Computed values

r2SCAN meta-GGA predicts that tetragonal Cu1 Hg5 in P4/mmm, #123 has an energy of formation of 0.11 eV per atom. r2SCAN+rVV10 predicts that orthorhombic Cs1 Dy1 Se3 Zn1 in Cmcm, #63 (at 300 kelvin) has a lattice thermal conductivity of 1.5 W/(m K), an isotopically pure lattice thermal conductivity of 1.6 W/(m K), a lattice thermal conductivity in 100 nm grains of 1.2 W/(m K), a lattice thermal diffusivity of 1.1 mm²/s, an isochoric heat capacity of 1.36 MJ/(m³ K) and a heat capacity weighted anharmonic linewidth percent of frequency of 1.9. EAM (force field) gives hexagonal Co4 Ni1 Pt1 in P6/mmm, #191 a shear modulus (Hill average) of 61.76 GPa, a Young's modulus (Hill average) of 168.6 GPa, an elastic constant C11 of 340.4 GPa, an elastic constant C12 of 181.1 GPa, an elastic constant C13 of 109.4 GPa and an elastic constant C33 of 387.8 GPa. r2SCAN meta-GGA predicts that cubic In1 Ru2 Sc1 in Fm3̄m, #225 has an absorption of a small sphere in water (400 to 700 nm) of 15 μm²/μm³ and an absorption of a small sphere in water (700 to 1350 nm) of 8.5 μm²/μm³. r2SCAN meta-GGA gives RbKNa2Li12Si4O16 in I4/m a field gradient Vzz (Rb) of 0.58 ×10²¹ V/m², a field gradient's asymmetry (Rb) of 0.00, a quadrupole coupling size (Rb) of 1.87 MHz, a highest NQR line (Rb) of 0.936 MHz, a field gradient Vzz (K) of 2.60 ×10²¹ V/m² and a field gradient's asymmetry (K) of 0.00. r2SCAN meta-GGA gives orthorhombic Ag1 Ca2 Si3 in Fddd, #70 (remark: metallic, and in good metals electrons carry most of the heat) a bulk over shear modulus of 1.39, a longitudinal sound speed of 6.15 km/s, a transverse sound speed of 3.73 km/s, a mean sound speed of 4.12 km/s, a Debye temperature of 441 K and a minimum lattice thermal conductivity of 0.98 W/(m K). DFT (PBEsol) predicts that NiPd3 in P63/mmc has a shear modulus of 50 GPa and a Young's modulus of 138 GPa. HSE06 hybrid DFT predicts that tetragonal Gd2 Mo1 O6 in I4̄2m, #121 has a largest spin moment on one atom of 6.845 μB. r2SCAN + spin-orbit coupling predicts that CB electrons in hexagonal Ba1 O1 Te1 Zn1 in P6₃mc, #186 has a Seebeck coefficient at 600 K (doping 1e+18 per cm³) of -512 μV/K, a Seebeck coefficient at 600 K (doping 1e+19 per cm³) of -327 μV/K, a Seebeck coefficient at 600 K (doping 1e+20 per cm³) of -189 μV/K and a Seebeck coefficient at 600 K (doping 1e+21 per cm³) of -70 μV/K. r2SCAN meta-GGA predicts that TlBiF6 in P-31c has an electron density of states mass of 1.7 m_e, an effective density of conduction states at 300 K of 5.4e+19 per cm³, a distance to the next conduction band of 0.68 eV, a hole mass of 2.0 m_e, a hole density of states mass of 4.2 m_e and an effective density of valence states at 300 K of 2.2e+20 per cm³. HSE06+D3 gives a sheet of Sn2TeS6 in P-31m (2 layers) a surface electron affinity of 4.73 eV. r2SCAN meta-GGA gives rhombohedral B2 Ca1 O6 Sc1 in R3̄, #148 an elastic constant (C15) of -7.4 GPa.